Calculated properties

ZrNbAl4 [F-43m] by DFT (LDA) → unit cell volume 387.2 Å³, number of atoms in the cell 24
rock-salt titanium(IV) carbide [No. 225] by DFT (r2SCAN) → cell volume 81.33 Å³, number of formula units Z 4